r²SCAN gives C15 NbCo2 (Fd-3m) a lowest ω_opt(Γ) (< 0 if imaginary) of -77.96 cm^-1.
GGA-PBEsol gives Ni2Al (Cmc21) a lowest ω_opt(Γ) (< 0 if imaginary) of 83.16 cm^-1.
r²SCAN predicts that Sr₂GeO₄ (Ama2) (-2% (010) biaxial strain) has a lowest ω_opt(Γ) (< 0 if imaginary) of 85.87 cm^-1, a mean electronic dielectric constant ε∞ of 3.177 and an isotropically averaged refractive index n(λ → ∞) of 1.782.
SevenNet-0 (machine-learned potential) predicts that AlNbO₄ (Pnc2) has a lowest ω_opt(Γ) (< 0 if imaginary) of 119.3 cm^-1.
r²SCAN gives B₅N₂P₂As (I-4m2) (-3% uniaxial deformation along [001]) a lowest ω_opt(Γ) (< 0 if imaginary) of 173.2 cm^-1.
SevenNet-l3i5 (machine-learned potential) predicts that VCrIr₃Mn₃ (P-6m2) has a lowest ω_opt(Γ) (< 0 if imaginary) of -34.52 cm^-1.
r2SCAN+D3(BJ) predicts that RaMgPH (P3m1) (+1% biaxial strain parallel to (0001), zero out-of-plane strain) has a lowest ω_opt(Γ) (< 0 if imaginary) of 122.7 cm^-1, a mean electronic dielectric constant ε∞ of 6.710, an isotropically averaged refractive index n(λ → ∞) of 2.590 and a ne − no of -0.080.
GGA-PBEsol gives Co₂PtNiAl₂ (P4mm) a lowest ω_opt(Γ) (< 0 if imaginary) of 114.1 cm^-1.
GGA-PBEsol gives InAl₃P₄ (Pmm2) a lowest ω_opt(Γ) (< 0 if imaginary) of 78.54 cm^-1, an average κL at 300 K of 26.57 W m⁻¹ K⁻¹ and a mean κ_lat of the monoisotopic crystal at T = 300 K of 26.61 W m⁻¹ K⁻¹.
PET-OMAD-S (machine-learned potential) gives CdLaAg₂ (R-3m) a lowest ω_opt(Γ) (< 0 if imaginary) of 45.55 cm^-1.
rVV10 gives Hf₂Pt₂Se₇Te (P3m1) (P = 4 GPa) a lowest ω_opt(Γ) (< 0 if imaginary) of 25.75 cm^-1.
r²SCAN predicts that PbSnO₃ (R-3c) has a lowest ω_opt(Γ) (< 0 if imaginary) of -65.17 cm^-1, a mean electronic dielectric constant ε∞ of 5.593, an isotropically averaged refractive index n(λ → ∞) of 2.365 and a ne − no of -0.029.
MACE-MPA-0 (machine-learned potential) gives P₂O₂S (P-3m1) (remark: doubtful: it relaxed to a cell whose proportions differ from the given one's by over 8%) a lowest ω_opt(Γ) (< 0 if imaginary) of -100.5 cm^-1.
r²SCAN gives TaWSi₂C₄ (P3m1) a lowest ω_opt(Γ) (< 0 if imaginary) of 78.34 cm^-1.
rVV10 gives V3S2Se4 (P-3m1) a lowest ω_opt(Γ) (< 0 if imaginary) of 22.93 cm^-1.
HSE predicts that PtPbBiO6 (P312) has a lowest ω_opt(Γ) (< 0 if imaginary) of 84.09 cm^-1.
HSEsol predicts that MnPt₂Ga (Fm-3m) has a lowest ω_opt(Γ) (< 0 if imaginary) of 84.17 cm^-1.
PET-OMAD-S (machine-learned potential) predicts that Ge₁₀SiC (Cm) has a lowest ω_opt(Γ) (< 0 if imaginary) of 57.72 cm^-1.
GFN1-xTB (tight binding) predicts that BP (P-6m2) has a lowest ω_opt(Γ) (< 0 if imaginary) of -263.3 cm^-1.
GGA-PBEsol gives PdAg₃ (I4/mmm) a lowest ω_opt(Γ) (< 0 if imaginary) of 127.3 cm^-1, a phonon contribution to the basal-plane electrical resistivity at 300 K of 1.897 micro-ohm cm, a phonon-limited resistivity along the c axis at 300 K of 1.638 micro-ohm cm, a λe-ph of 0.090 and a mean free path le of conduction electrons at 300 K of 58.26 nm.
GGA-PBEsol predicts that MgZnIn₄O₈ (F-43m) (-0.75% uniaxial deformation along [111]) has a lowest ω_opt(Γ) (< 0 if imaginary) of 77.78 cm^-1, an average κL at 300 K of 16.84 W m⁻¹ K⁻¹, a κph(300 K) perpendicular to the c axis of 16.89 W m⁻¹ K⁻¹, a c-axis lattice thermal conductivity at 300 K of 16.72 W m⁻¹ K⁻¹ and a mean κ_lat of the monoisotopic crystal at T = 300 K of 16.93 W m⁻¹ K⁻¹.
HSE03 predicts that Ta₅Cr (P-3m1) has a lowest ω_opt(Γ) (< 0 if imaginary) of 101.4 cm^-1.
GGA-PBEsol predicts that CdHe₂SnF₆ (Fm-3m) has a lowest ω_opt(Γ) (< 0 if imaginary) of -28.46 cm^-1, a mean electronic dielectric constant ε∞ of 2.154, an isotropically averaged refractive index n(λ → ∞) of 1.468 and a ne − no of 0.000.
PET-OMAD-S (machine-learned potential) gives chalcopyrite MgSiAs₂ a lowest ω_opt(Γ) (< 0 if imaginary) of 66.04 cm^-1.